| Compound | Space group | Case | Functional | Remark | Result |
|---|---|---|---|---|---|
| m-HfO2 | - | Mg_Hf–Sc_Hf center | PBE0 | the host may rearrange around Mg_Hf–Sc_Hf(+2); the host may rearrange around Mg_Hf(+1); the host may rearrange around Sc_Hf(+1) | pair binding energy (energy cost of separating the pair) for Mg_Hf^+ + Sc_Hf^+ ⇌ (Mg_Hf–Sc_Hf)^2+ 0.68 eV |
| monoclinic Ga2O3 | - | Be_Ga–Li_Ga center | hybrid DFT (HSE06) | - | pair binding energy (energy cost of separating the pair) for Fermi energy at mid-gap -0.50 eV; pair binding energy (energy cost of separating the pair) for Fermi energy at the conduction band edge -0.70 eV; pair binding energy (energy cost of separating the pair) for neutral defects 0.58 eV |
| 4H-SiC | P6_3mc, no. 186 | Mg_Si–Si_C center | hybrid DFT (HSE06) | - | pair binding energy (energy cost of separating the pair) for Fermi energy at mid-gap 0.41 eV; pair binding energy (energy cost of separating the pair) for Fermi energy at the conduction band edge -0.40 eV; pair binding energy (energy cost of separating the pair) for neutral defects 1.61 eV |
| wurtzite GaN | P63mc | Fe on Ga's site next to a vacancy of Ga | DFT (r2SCAN) | - | pair binding energy (energy cost of separating the pair) for Fe_Ga^0 + V_Ga^+ ⇌ (Fe_Ga–V_Ga)^+ 0.50 eV; pair binding energy (energy cost of separating the pair) for Fe_Ga^0 + V_Ga^0 ⇌ (Fe_Ga–V_Ga)^0 0.39 eV; pair binding energy (energy cost of separating the pair) for Fe_Ga^0 + V_Ga^- ⇌ (Fe_Ga–V_Ga)^- 0.41 eV; pair binding energy (energy cost of separating the pair) for Fe_Ga^0 + V_Ga^2- ⇌ (Fe_Ga–V_Ga)^2- 0.37 eV; pair binding energy (energy cost of separating the pair) for Fe_Ga^0 + V_Ga^3- ⇌ (Fe_Ga–V_Ga)^3- 0.24 eV |
| alpha-Al2O3 | R-3c, no. 167 | C_Al–Ge_Al center | hybrid DFT (HSE06) | - | pair binding energy (energy cost of separating the pair) for Fermi energy at the valence band edge -0.39 eV; pair binding energy (energy cost of separating the pair) for Fermi energy at mid-gap 0.47 eV; pair binding energy (energy cost of separating the pair) for neutral defects 2.00 eV |